Sc2FeSi2 in C2/m, No. 12
functional: r2SCAN
cell volume: 329.2 Å³
number of formula units Z: 4
volume per atom: 16.46 Å³

wurtzite ZnO in P63mc, No. 186
functional: rSCAN
cell volume: 47.36 Å³
number of formula units Z: 2